According to r²SCAN+rVV10, the tetragonal Ga2AsP(001) [zincblende (100)]/cubic La2Sn2O7(100) interface has a closest atomic contact across the interface of 1.89 Å. According to r²SCAN+rVV10, the cubic SrPd2(110)/cubic La2Hf2O7(110) interface has a closest atomic contact across the interface of 2.21 Å and an interfacial dipole energy of 1.04 eV.